DFT results

r2SCAN predicts that Pd2AgAu3In3 (P-62m) has an E_hull of 102 meV/atom, a cohesive energy E_c of 3.41 eV/atom, a DOS at the Fermi level of 0.27 per eV per atom, a γ_bare of 5.76 mJ/(mol K²), a ρ_calc of 12.78 g/cm^3 and a formation energy with SOC of -0.242 eV/atom.
r2SCAN predicts that monoclinic YMg11Pd (No. 12) has an E_hull of 20 meV/atom, a cohesive energy E_c of 2.23 eV/atom, a DOS at the Fermi level of 0.51 per eV per atom, a γ_bare of 15.5 mJ/(mol K²) and a ρ_calc of 2.67 g/cm^3.
r2SCAN+rVV10 gives NaEu4S5 (I4/m) an E_hull of 0.0 meV/atom, a cohesive energy E_c of 4.92 eV/atom, a DOS at the Fermi level of 1.12 per eV per atom, a γ_bare of 26.4 mJ/(mol K²) and a ρ_calc of 5.35 g/cm^3.
r2SCAN gives tetragonal CaMnRh (No. 129) an E_hull of 19 meV/atom, a cohesive energy E_c of 3.94 eV/atom, a DOS at the Fermi level of 0.36 per eV per atom, a γ_bare of 2.55 mJ/(mol K²) and a ρ_calc of 5.34 g/cm^3.